Simulation summary

## Ge₂SeS in P2₁/m, no. 11
HSE06 with spin–orbit coupling results
undoped Seebeck coefficient (best conducting, 900 K): -373 μV/K
undoped Seebeck coefficient (second, 900 K): -568 μV/K
undoped Seebeck coefficient (third, 900 K): -107 μV/K

## Cu2GaAlTe4 in I-4
r2SCAN with spin–orbit coupling results
remark: The undoped crystal's own electrons and holes change the coefficient by 10 μV/K or more up to 10¹⁸ per cm³ at 900 K, and the second set's often at heavier doping and lower temperature too. Those values hang on the gap, and on giving electrons and holes the same relaxation time. r2SCAN usually makes a gap too narrow. HSE06 gives these bands a gap of 1.39 eV
undoped Seebeck coefficient (a, 600 K): -217 μV/K
undoped Seebeck coefficient (a, 900 K): -129 μV/K
undoped Seebeck coefficient (c, 600 K): -146 μV/K
undoped Seebeck coefficient (c, 900 K): -40 μV/K